First-principles data

[r2SCAN meta-GGA] Fe₂TlSe₂(010) slab (Cmcm, No. 63), Tl-terminated, with Se beneath, from the bulk band edges: surface electron affinity = 2.64 eV
[r2SCAN+rVV10] Pb₄SSe₂Te(110) slab (P4/mmm, No. 123), d_slab = 6.2 Å: surface electron affinity = 3.02 eV
[r2SCAN meta-GGA] marcasite-type RuSb₂(001) slab, RuSb₂-terminated, with RuSb₂ beneath, from the bulk band edges: surface electron affinity = 4.27 eV
[AM05] ZnHg₂MgS₄(11-20) slab (R3m, No. 160), d_slab = 8.0 Å: surface electron affinity = 4.04 eV
[HSE06 hybrid DFT] K₂SrCuN₆O₁₂(010) slab (Fmmm, No. 69), N-terminated, with K₂O₄ beneath, from the bulk band edges: surface electron affinity = 3.49 eV
[HSE06 hybrid DFT] Zn₄RhSc(111) slab (F-43m, No. 216), terminated by 3 Zn, with Rh beneath, from the bulk band edges: surface electron affinity = 3.37 eV
[r2SCAN meta-GGA] SrGe₂(100) slab (Pnma, No. 62), Sr-terminated, with Ge beneath, from the bulk band edges: surface electron affinity = 2.24 eV
[r2SCAN meta-GGA] Ru₃Ca₂O₈(110) slab (C2/m, No. 12), O-terminated, with O and Ca beneath, from the bulk band edges: surface electron affinity = 4.14 eV